Task: estimate the r²SCAN result for MgPt2Ni [I4/mmm].
Answer: conventional cell volume (Z = 2) 113.9 Å³

Task: estimate the r²SCAN result for TbCuO2 [R-3m, No. 166].
Answer: conventional cell volume (hexagonal axes, Z = 3) 186.6 Å³

Task: estimate the r2SCAN+U result for MnAu2F8 [P21/c].
Answer: conventional cell volume 324.5 Å³, number of atoms in the cell 22 and volume per atom 14.75 Å³

Task: estimate the r²SCAN result for Bi2OF4 [C2/c].
Answer: volume of the conventional unit cell (28 atoms) 393.4 Å³

Task: estimate the PBE+rVV10L result for rock-salt TiN [Fm-3m].
Answer: unit-cell volume (8 atoms) 76.18 Å³ and volume per atom 9.522 Å³

Task: estimate the PBEsol result for CO2 [I-42d, No. 122].
Answer: volume of the conventional unit cell 91.13 Å³ and number of atoms in the cell 12

Task: estimate the r²SCAN result for Sr3Tc4O12 [R-3m, No. 166].
Answer: unit cell volume (hexagonal axes, Z = 3) 713.6 Å³ and volume per atom 12.52 Å³

Q: What does PBE give for Pb2HfSnO6 [Pmm2, No. 25]?
A: The unit cell volume is 144.6 Å³ and the number of formula units Z is 1.

Q: What does MACE-MPA-0 (machine-learned potential) give for In3Y3RhCuZn [P-62c, No. 190]?
A: The cell volume V is 390.9 Å³ and the number of formula units Z is 2.

Task: estimate the HSE06 result for Cs4K3RbHg4Te4 [P222, No. 16].
Answer: volume of the conventional unit cell 679.6 Å³, number of atoms in the cell 16 and volume per atom 42.47 Å³

Q: What does PBEsol give for ordered FeSn0.5Si0.5 [P-6m2, No. 187]?
A: The conventional cell volume is 180.1 Å³ and the number of atoms in the cell is 12.

Q: What does GFN1-xTB (tight binding) give for zinc-blende BP [F-43m]?
A: The cell volume (Z = 4) is 95.75 Å³.

Q: What does GFN1-xTB (tight binding) give for CGeSi [Imma, No. 74]?
A: The cell volume is 187.7 Å³, the number of formula units Z is 4 and the volume per atom is 15.64 Å³.

Task: estimate the vdW-DF-cx result for KAu [Cmcm, No. 63].
Answer: volume of the conventional unit cell (8 atoms) 256.4 Å³ and volume per atom 32.05 Å³

Q: What does PBE give for InB2N3 [Cm, No. 8]?
A: The cell volume V (24 atoms) is 265.4 Å³.

Task: estimate the r²SCAN result for ZrTaN2 [C2/m, No. 12].
Answer: cell volume V 180.5 Å³, number of atoms in the cell 16 and volume per atom 11.28 Å³